First-principles data

| formula | space group | case | method | net magnetic moment [μB per atom] |
|---|---|---|---|---|
| ScInS2 | P63/mmc | - | r2SCANh | 0.00 |
| TlAgMnCl6 | P312 | - | r2SCAN+U+rVV10 | 0.00 |
| VPd9Zn2 | P4/mmm | - | r²SCAN | 0.00 |
| Y2Co4Si3P | P4mm | spins alternating (101) planes | SOGGA | 0.00 |
| Sc6Bi5Te | C2/m | - | r²SCAN | 0.00 |
| ordered Zr0.5Ti0.5In0.5Al0.5 | P4mm | - | r²SCAN | 0.00 |
| MgV4O8 | Cm | - | r2SCAN+U | 0.46 |
| Ba2VO3 | C2/m | on the lattice of Sr2VO3 | r²SCAN | 0.00 |